Simulation summary

compound & symmetry & system & method & remark & result \\
\hline
Ni₂MnSbO₆ & P1, triclinic & - & r2SCAN+U & - & other spins edge below the valence band top 0.47 eV; other spins edge above the conduction band bottom 1.54 eV \\
LaI₃ & Cmcm, orthorhombic & free holes & HSE06 with spin–orbit coupling & - & Seebeck coefficient at 900 K (doping 1e+18 per cm³) 608 μV/K; Seebeck coefficient at 900 K (doping 1e+19 per cm³) 411 μV/K; Seebeck coefficient at 900 K (doping 1e+20 per cm³) 223 μV/K; Seebeck coefficient at 900 K (doping 1e+21 per cm³) 85 μV/K \\
MnBi₂O₆ & P3̄1m, trigonal & - & HSE06 & not the ground state; doubtful & volume 13.3 Å³/atom \\
Cs2FeSe2 & Ibam & - & r2SCAN+rVV10 shifted to the HSE06 gap & - & refractive index at 589 nm (along a) 2.06; refractive index at 589 nm (along b) 2.05; refractive index at 589 nm (along c) 2.71 \\